{"formula": "rhombohedral Bi2GeTe4", "sg": "No. 166", "xc": "r²SCAN with spin–orbit coupling", "remark": "The undoped crystal's own electrons and holes change the coefficient by 10 μV/K or more up to 10¹⁹ per cm³ at 300 K, up to 10²⁰ at 600 K and up to 10²⁰ at 900 K, and the second set's often at heavier doping and lower temperature too. Those values hang on the gap, and on giving electrons and holes the same relaxation time. r2SCAN usually makes a gap too narrow. HSE06 gives these bands a gap of 0.07 eV", "undoped electrical conductivity over relaxation time along the a axis at room temperature [×10¹⁸ per Ω m s]": 0.65, "undoped electrical conductivity over relaxation time along the a axis at 600 K [×10¹⁸ per Ω m s]": 3.2, "undoped electrical conductivity over relaxation time along the a axis at 900 K [×10¹⁸ per Ω m s]": 7.1, "σcc/τ at zero doping and T = 300 K [×10¹⁸ per Ω m s]": 0.080, "σcc/τ at zero doping and T = 600 K [×10¹⁸ per Ω m s]": 0.74, "σcc/τ at zero doping and T = 900 K [×10¹⁸ per Ω m s]": 2.2}
{"formula": "TaMoN", "sg": "P4/nmm", "xc": "HSE06 with spin–orbit coupling", "undoped electrical conductivity over relaxation time along the a axis at room temperature [×10¹⁸ per Ω m s]": 980, "undoped electrical conductivity over relaxation time along the a axis at 600 K [×10¹⁸ per Ω m s]": 960, "undoped electrical conductivity over relaxation time along the a axis at 900 K [×10¹⁸ per Ω m s]": 940, "σcc/τ at zero doping and T = 300 K [×10¹⁸ per Ω m s]": 83, "σcc/τ at zero doping and T = 600 K [×10¹⁸ per Ω m s]": 83, "σcc/τ at zero doping and T = 900 K [×10¹⁸ per Ω m s]": 85}
{"formula": "tetragonal As4SiSnZn2", "sg": "No. 121", "xc": "HSE06 with spin–orbit coupling", "undoped electrical conductivity over relaxation time along the a axis at 600 K [×10¹⁸ per Ω m s]": 0.0053, "undoped electrical conductivity over relaxation time along the a axis at 900 K [×10¹⁸ per Ω m s]": 0.11, "σcc/τ at zero doping and T = 600 K [×10¹⁸ per Ω m s]": 0.0034, "σcc/τ at zero doping and T = 900 K [×10¹⁸ per Ω m s]": 0.066}
{"formula": "orthorhombic AgBiS4Zr", "sg": "No. 74", "xc": "HSE06 with spin–orbit coupling", "undoped electrical conductivity over relaxation time along the a axis at 900 K [×10¹⁸ per Ω m s]": 0.0024, "σb/τ (undoped, 900 K) [×10¹⁸ per Ω m s]": 0.0021, "σcc/τ at zero doping and T = 900 K [×10¹⁸ per Ω m s]": 0.0019}
{"formula": "InSbSe", "sg": "Cm", "xc": "HSE06 with spin–orbit coupling", "intrinsic conductivity per unit relaxation time (σ/τ) along the best-conducting principal axis at T = 900 K [×10¹⁸ per Ω m s]": 0.00081, "relaxation-time-normalized conductivity at 900 K (undoped, second-highest principal value) [×10¹⁸ per Ω m s]": 0.00058, "undoped electrical conductivity over relaxation time along the third principal axis at 900 K [×10¹⁸ per Ω m s]": 0.00055}
{"formula": "trigonal GeI2La2", "sg": "No. 164", "xc": "HSE06 with spin–orbit coupling", "electrical conductivity per relaxation time σ/τ of the undoped material at room temperature [×10¹⁸ per Ω m s]": 7.3e-05, "electrical conductivity per relaxation time σ/τ of the undoped material at 600 K [×10¹⁸ per Ω m s]": 0.054, "electrical conductivity per relaxation time σ/τ of the undoped material at 900 K [×10¹⁸ per Ω m s]": 0.65}
{"formula": "tetragonal GaLa5Se8", "sg": "No. 82", "xc": "HSE06 with spin–orbit coupling", "undoped electrical conductivity over relaxation time along the a axis at 900 K [×10¹⁸ per Ω m s]": 0.00024, "σcc/τ at zero doping and T = 900 K [×10¹⁸ per Ω m s]": 9.6e-05}
{"formula": "hexagonal CdDyGa", "sg": "No. 189", "xc": "HSE06 hybrid DFT", "undoped electrical conductivity over relaxation time along the a axis at room temperature [×10¹⁸ per Ω m s]": 38, "undoped electrical conductivity over relaxation time along the a axis at 600 K [×10¹⁸ per Ω m s]": 39, "undoped electrical conductivity over relaxation time along the a axis at 900 K [×10¹⁸ per Ω m s]": 41, "σcc/τ at zero doping and T = 300 K [×10¹⁸ per Ω m s]": 140, "σcc/τ at zero doping and T = 600 K [×10¹⁸ per Ω m s]": 140, "σcc/τ at zero doping and T = 900 K [×10¹⁸ per Ω m s]": 140}
{"formula": "cubic CDyRh3", "sg": "No. 221", "xc": "r²SCAN with spin–orbit coupling", "remark": "The undoped crystal's own electrons and holes change the coefficient by 10 μV/K or more up to 10²⁰ per cm³ at 300 K, up to 10²⁰ at 600 K and up to 10²¹ at 900 K, and the second set's often at heavier doping and lower temperature too. Those values, of which some even have their sign reversed, hang on the overlap, and on giving electrons and holes the same relaxation time. r2SCAN can close a real gap. In the DFT code and without spin-orbit coupling, HSE06 gives these bands no gap", "electrical conductivity per relaxation time σ/τ of the undoped material at room temperature [×10¹⁸ per Ω m s]": 85, "electrical conductivity per relaxation time σ/τ of the undoped material at 600 K [×10¹⁸ per Ω m s]": 87, "electrical conductivity per relaxation time σ/τ of the undoped material at 900 K [×10¹⁸ per Ω m s]": 92}
{"formula": "rhombohedral As4Ga5In", "sg": "No. 160", "xc": "HSE06 with spin–orbit coupling", "undoped electrical conductivity over relaxation time along the a axis at room temperature [×10¹⁸ per Ω m s]": 300, "undoped electrical conductivity over relaxation time along the a axis at 600 K [×10¹⁸ per Ω m s]": 300, "undoped electrical conductivity over relaxation time along the a axis at 900 K [×10¹⁸ per Ω m s]": 300, "σcc/τ at zero doping and T = 300 K [×10¹⁸ per Ω m s]": 11, "σcc/τ at zero doping and T = 600 K [×10¹⁸ per Ω m s]": 12, "σcc/τ at zero doping and T = 900 K [×10¹⁸ per Ω m s]": 13}
{"formula": "orthorhombic AgBaSScSe2", "sg": "No. 63", "xc": "r²SCAN with spin–orbit coupling", "undoped electrical conductivity over relaxation time along the a axis at 600 K [×10¹⁸ per Ω m s]": 3.7e-05, "undoped electrical conductivity over relaxation time along the a axis at 900 K [×10¹⁸ per Ω m s]": 0.0042, "σb/τ (undoped, 600 K) [×10¹⁸ per Ω m s]": 1.2e-05, "σb/τ (undoped, 900 K) [×10¹⁸ per Ω m s]": 0.0013, "σcc/τ at zero doping and T = 600 K [×10¹⁸ per Ω m s]": 1.2e-05, "σcc/τ at zero doping and T = 900 K [×10¹⁸ per Ω m s]": 0.0014}
{"formula": "SrMgSi", "sg": "Pnma", "xc": "HSE06 with spin–orbit coupling", "σcc/τ at zero doping and T = 300 K [×10¹⁸ per Ω m s]": 0.0010, "σcc/τ at zero doping and T = 600 K [×10¹⁸ per Ω m s]": 0.10, "σcc/τ at zero doping and T = 900 K [×10¹⁸ per Ω m s]": 0.70}
{"formula": "BaYAgSe3", "sg": "Cmcm", "xc": "HSE06 with spin–orbit coupling", "electrical conductivity per relaxation time σ/τ of the undoped material at 900 K [×10¹⁸ per Ω m s]": 1.9e-05}
{"formula": "tetragonal HoSe2", "sg": "No. 129", "xc": "r²SCAN with spin–orbit coupling", "remark": "The undoped crystal's own electrons and holes change the coefficient by 10 μV/K or more up to 10²⁰ per cm³ at 300 K, up to 10²¹ at 600 K and up to 10²¹ at 900 K, and the second set's often at heavier doping and lower temperature too. Those values hang on the overlap, and on giving electrons and holes the same relaxation time. r2SCAN can close a real gap", "electrical conductivity per relaxation time σ/τ of the undoped material at room temperature [×10¹⁸ per Ω m s]": 600, "electrical conductivity per relaxation time σ/τ of the undoped material at 600 K [×10¹⁸ per Ω m s]": 600, "electrical conductivity per relaxation time σ/τ of the undoped material at 900 K [×10¹⁸ per Ω m s]": 590}
{"formula": "hexagonal AgBiSSe", "sg": "No. 186", "xc": "HSE06 with spin–orbit coupling", "electrical conductivity per relaxation time σ/τ of the undoped material at 600 K [×10¹⁸ per Ω m s]": 0.0036, "electrical conductivity per relaxation time σ/τ of the undoped material at 900 K [×10¹⁸ per Ω m s]": 0.096}
{"formula": "monoclinic AsGa3Se3", "sg": "No. 8", "xc": "r²SCAN with spin–orbit coupling", "remark": "The undoped crystal's own electrons and holes change the coefficient by 10 μV/K or more up to 10¹⁸ per cm³ at 900 K, and the second set's often at heavier doping and lower temperature too. Those values hang on the gap, and on giving electrons and holes the same relaxation time. r2SCAN usually makes a gap too narrow. HSE06 gives these bands a gap of 1.31 eV", "intrinsic conductivity per unit relaxation time (σ/τ) along the best-conducting principal axis at T = 600 K [×10¹⁸ per Ω m s]": 0.0036, "intrinsic conductivity per unit relaxation time (σ/τ) along the best-conducting principal axis at T = 900 K [×10¹⁸ per Ω m s]": 0.086, "relaxation-time-normalized conductivity at 600 K (undoped, second-highest principal value) [×10¹⁸ per Ω m s]": 0.0025, "relaxation-time-normalized conductivity at 900 K (undoped, second-highest principal value) [×10¹⁸ per Ω m s]": 0.058, "undoped electrical conductivity over relaxation time along the third principal axis at 600 K [×10¹⁸ per Ω m s]": 0.0013, "undoped electrical conductivity over relaxation time along the third principal axis at 900 K [×10¹⁸ per Ω m s]": 0.028}
{"formula": "Bi2Sn3Te2S4", "sg": "R-3m", "xc": "r²SCAN with spin–orbit coupling", "remark": "The undoped crystal's own electrons and holes change the coefficient by 10 μV/K or more up to 10¹⁹ per cm³ at 300 K, up to 10²⁰ at 600 K and up to 10²⁰ at 900 K, and the second set's often at heavier doping and lower temperature too. Those values hang on the gap, and on giving electrons and holes the same relaxation time. r2SCAN usually makes a gap too narrow. HSE06 gives these bands a gap of 0.12 eV", "undoped electrical conductivity over relaxation time along the a axis at room temperature [×10¹⁸ per Ω m s]": 0.87, "undoped electrical conductivity over relaxation time along the a axis at 600 K [×10¹⁸ per Ω m s]": 3.4, "undoped electrical conductivity over relaxation time along the a axis at 900 K [×10¹⁸ per Ω m s]": 6.8}
{"formula": "tetragonal Al2Te5", "sg": "No. 87", "xc": "HSE06 with spin–orbit coupling", "electrical conductivity per relaxation time σ/τ of the undoped material at 900 K [×10¹⁸ per Ω m s]": 0.00077}
{"formula": "monoclinic Ag2CdGeSe2Te2", "sg": "No. 5", "xc": "HSE06 with spin–orbit coupling", "intrinsic conductivity per unit relaxation time (σ/τ) along the best-conducting principal axis at T = 600 K [×10¹⁸ per Ω m s]": 0.0047, "intrinsic conductivity per unit relaxation time (σ/τ) along the best-conducting principal axis at T = 900 K [×10¹⁸ per Ω m s]": 0.077, "relaxation-time-normalized conductivity at 600 K (undoped, second-highest principal value) [×10¹⁸ per Ω m s]": 0.0046, "relaxation-time-normalized conductivity at 900 K (undoped, second-highest principal value) [×10¹⁸ per Ω m s]": 0.075, "undoped electrical conductivity over relaxation time along the third principal axis at 600 K [×10¹⁸ per Ω m s]": 0.0041, "undoped electrical conductivity over relaxation time along the third principal axis at 900 K [×10¹⁸ per Ω m s]": 0.071}
{"formula": "chalcopyrite AgInS2", "sg": "I-42d", "xc": "HSE06 with spin–orbit coupling", "electrical conductivity per relaxation time σ/τ of the undoped material at 900 K [×10¹⁸ per Ω m s]": 0.00057}
{"formula": "triclinic Cl2NbSe2", "sg": "No. 2", "xc": "HSE06 with spin–orbit coupling", "electrical conductivity per relaxation time σ/τ of the undoped material at 900 K [×10¹⁸ per Ω m s]": 0.00012}
{"formula": "monoclinic PdS3Sn", "sg": "No. 12", "xc": "r²SCAN with spin–orbit coupling", "remark": "The undoped crystal's own electrons and holes change the coefficient by 10 μV/K or more up to 10¹⁸ per cm³ at 900 K, and the second set's often at heavier doping and lower temperature too. Those values hang on the gap, and on giving electrons and holes the same relaxation time. r2SCAN usually makes a gap too narrow. HSE06 gives these bands a gap of 1.97 eV", "electrical conductivity per relaxation time σ/τ of the undoped material at 600 K [×10¹⁸ per Ω m s]": 8.6e-05, "electrical conductivity per relaxation time σ/τ of the undoped material at 900 K [×10¹⁸ per Ω m s]": 0.0065}
{"formula": "BiInSe2", "sg": "C2/m", "xc": "r²SCAN with spin–orbit coupling", "remark": "The undoped crystal's own electrons and holes change the coefficient by 10 μV/K or more up to 10²⁰ per cm³ at 300 K, up to 10²⁰ at 600 K and up to 10²⁰ at 900 K, and the second set's often at heavier doping and lower temperature too. Those values hang on the overlap, and on giving electrons and holes the same relaxation time. r2SCAN can close a real gap. HSE06 gives these bands no gap", "intrinsic conductivity per unit relaxation time (σ/τ) along the best-conducting principal axis at room temperature [×10¹⁸ per Ω m s]": 33, "intrinsic conductivity per unit relaxation time (σ/τ) along the best-conducting principal axis at T = 600 K [×10¹⁸ per Ω m s]": 34, "intrinsic conductivity per unit relaxation time (σ/τ) along the best-conducting principal axis at T = 900 K [×10¹⁸ per Ω m s]": 37, "relaxation-time-normalized conductivity at room temperature (undoped, second-highest principal value) [×10¹⁸ per Ω m s]": 25, "relaxation-time-normalized conductivity at 600 K (undoped, second-highest principal value) [×10¹⁸ per Ω m s]": 27, "relaxation-time-normalized conductivity at 900 K (undoped, second-highest principal value) [×10¹⁸ per Ω m s]": 29}
{"formula": "wolframite-type InVO4", "sg": "P2/c", "xc": "r²SCAN with spin–orbit coupling", "intrinsic conductivity per unit relaxation time (σ/τ) along the best-conducting principal axis at T = 900 K [×10¹⁸ per Ω m s]": 7.2e-05, "relaxation-time-normalized conductivity at 900 K (undoped, second-highest principal value) [×10¹⁸ per Ω m s]": 4.2e-05, "undoped electrical conductivity over relaxation time along the third principal axis at 900 K [×10¹⁸ per Ω m s]": 3.3e-05}
{"formula": "rhombohedral ZrSe2 (zirconium(IV) selenide)", "sg": "No. 166", "xc": "r²SCAN with spin–orbit coupling", "remark": "The undoped crystal's own electrons and holes change the coefficient by 10 μV/K or more up to 10¹⁹ per cm³ at 600 K and up to 10¹⁹ at 900 K, and the second set's often at heavier doping and lower temperature too. Those values, of which some even have their sign reversed, hang on the gap, and on giving electrons and holes the same relaxation time. r2SCAN usually makes a gap too narrow. HSE06 gives these bands a gap of 0.71 eV", "undoped electrical conductivity over relaxation time along the a axis at room temperature [×10¹⁸ per Ω m s]": 0.0012, "undoped electrical conductivity over relaxation time along the a axis at 600 K [×10¹⁸ per Ω m s]": 0.18, "undoped electrical conductivity over relaxation time along the a axis at 900 K [×10¹⁸ per Ω m s]": 1.3, "σcc/τ at zero doping and T = 300 K [×10¹⁸ per Ω m s]": 0.00031, "σcc/τ at zero doping and T = 600 K [×10¹⁸ per Ω m s]": 0.070, "σcc/τ at zero doping and T = 900 K [×10¹⁸ per Ω m s]": 0.56}
{"formula": "Ba2Ca2BiSbS", "sg": "I4mm", "xc": "r²SCAN with spin–orbit coupling", "remark": "The undoped crystal's own electrons and holes change the coefficient by 10 μV/K or more up to 10¹⁸ per cm³ at 600 K and up to 10¹⁹ at 900 K, and the second set's often at heavier doping and lower temperature too. Those values hang on the gap, and on giving electrons and holes the same relaxation time. r2SCAN usually makes a gap too narrow. HSE06 gives these bands a gap of 0.56 eV", "undoped electrical conductivity over relaxation time along the a axis at room temperature [×10¹⁸ per Ω m s]": 0.00054, "undoped electrical conductivity over relaxation time along the a axis at 600 K [×10¹⁸ per Ω m s]": 0.085, "undoped electrical conductivity over relaxation time along the a axis at 900 K [×10¹⁸ per Ω m s]": 0.57, "σcc/τ at zero doping and T = 300 K [×10¹⁸ per Ω m s]": 4.3e-05, "σcc/τ at zero doping and T = 600 K [×10¹⁸ per Ω m s]": 0.0088, "σcc/τ at zero doping and T = 900 K [×10¹⁸ per Ω m s]": 0.068}
{"formula": "rocksalt scandium monoantimonide", "xc": "r²SCAN with spin–orbit coupling", "remark": "The undoped crystal's own electrons and holes change the coefficient by 10 μV/K or more up to 10²¹ per cm³ at 300 K, up to 10²¹ at 600 K and up to 10²¹ at 900 K, and the second set's often at heavier doping and lower temperature too. Those values, of which some even have their sign reversed, hang on the overlap, and on giving electrons and holes the same relaxation time. r2SCAN can close a real gap. HSE06 gives these bands no gap", "electrical conductivity per relaxation time σ/τ of the undoped material at room temperature [×10¹⁸ per Ω m s]": 140, "electrical conductivity per relaxation time σ/τ of the undoped material at 600 K [×10¹⁸ per Ω m s]": 140, "electrical conductivity per relaxation time σ/τ of the undoped material at 900 K [×10¹⁸ per Ω m s]": 150}
{"formula": "In2Sn3S7", "sg": "P21/m", "xc": "r²SCAN with spin–orbit coupling", "remark": "The undoped crystal's own electrons and holes change the coefficient by 10 μV/K or more up to 10¹⁸ per cm³ at 600 K and up to 10¹⁹ at 900 K, and the second set's often at heavier doping and lower temperature too. Those values hang on the gap, and on giving electrons and holes the same relaxation time. r2SCAN usually makes a gap too narrow. HSE06 gives these bands a gap of 1.02 eV", "electrical conductivity per relaxation time σ/τ of the undoped material at 600 K [×10¹⁸ per Ω m s]": 0.0094, "electrical conductivity per relaxation time σ/τ of the undoped material at 900 K [×10¹⁸ per Ω m s]": 0.13}
{"formula": "orthorhombic CaIn4Rh", "sg": "No. 51", "xc": "r²SCAN with spin–orbit coupling", "remark": "The undoped crystal's own electrons and holes change the coefficient by 10 μV/K or more up to 10²¹ per cm³ at 300 K, up to 10²¹ at 600 K and up to 10²¹ at 900 K, and the second set's often at heavier doping and lower temperature too. Those values, of which some even have their sign reversed, hang on the overlap, and on giving electrons and holes the same relaxation time. HSE06 gives these bands no gap", "σcc/τ at zero doping and T = 300 K [×10¹⁸ per Ω m s]": 220, "σcc/τ at zero doping and T = 600 K [×10¹⁸ per Ω m s]": 210, "σcc/τ at zero doping and T = 900 K [×10¹⁸ per Ω m s]": 210}
{"formula": "perovskite BiO3Rh", "xc": "r²SCAN with spin–orbit coupling", "remark": "The undoped crystal's own electrons and holes change the coefficient by 10 μV/K or more up to 10¹⁹ per cm³ at 600 K and up to 10²⁰ at 900 K, and the second set's often at heavier doping and lower temperature too. Those values, of which some even have their sign reversed, hang on the gap, and on giving electrons and holes the same relaxation time. r2SCAN usually makes a gap too narrow. HSE06 gives these bands a gap of 1.65 eV", "undoped electrical conductivity over relaxation time along the a axis at room temperature [×10¹⁸ per Ω m s]": 5.6e-05, "undoped electrical conductivity over relaxation time along the a axis at 600 K [×10¹⁸ per Ω m s]": 0.055, "undoped electrical conductivity over relaxation time along the a axis at 900 K [×10¹⁸ per Ω m s]": 0.67, "σb/τ (undoped, 300 K) [×10¹⁸ per Ω m s]": 4e-05, "σb/τ (undoped, 600 K) [×10¹⁸ per Ω m s]": 0.035, "σb/τ (undoped, 900 K) [×10¹⁸ per Ω m s]": 0.42}
{"formula": "AgGeSbO5", "sg": "C2/c", "xc": "r²SCAN with spin–orbit coupling", "remark": "The undoped crystal's own electrons and holes change the coefficient by 10 μV/K or more up to 10¹⁸ per cm³ at 600 K and up to 10²⁰ at 900 K, and the second set's often at heavier doping and lower temperature too. Those values, of which some even have their sign reversed, hang on the gap, and on giving electrons and holes the same relaxation time. r2SCAN usually makes a gap too narrow. HSE06 gives these bands a gap of 2.05 eV; The holes are so heavy that they may hop rather than move in bands, which the calculation assumes", "intrinsic conductivity per unit relaxation time (σ/τ) along the best-conducting principal axis at T = 600 K [×10¹⁸ per Ω m s]": 0.0046, "intrinsic conductivity per unit relaxation time (σ/τ) along the best-conducting principal axis at T = 900 K [×10¹⁸ per Ω m s]": 0.12, "relaxation-time-normalized conductivity at 600 K (undoped, second-highest principal value) [×10¹⁸ per Ω m s]": 0.0044, "relaxation-time-normalized conductivity at 900 K (undoped, second-highest principal value) [×10¹⁸ per Ω m s]": 0.12, "undoped electrical conductivity over relaxation time along the third principal axis at 600 K [×10¹⁸ per Ω m s]": 0.0039, "undoped electrical conductivity over relaxation time along the third principal axis at 900 K [×10¹⁸ per Ω m s]": 0.10}
{"formula": "Zn2Si2SbAs3", "sg": "C2", "xc": "HSE06 with spin–orbit coupling", "intrinsic conductivity per unit relaxation time (σ/τ) along the best-conducting principal axis at T = 900 K [×10¹⁸ per Ω m s]": 0.0015, "relaxation-time-normalized conductivity at 900 K (undoped, second-highest principal value) [×10¹⁸ per Ω m s]": 0.0015, "undoped electrical conductivity over relaxation time along the third principal axis at 900 K [×10¹⁸ per Ω m s]": 0.0013}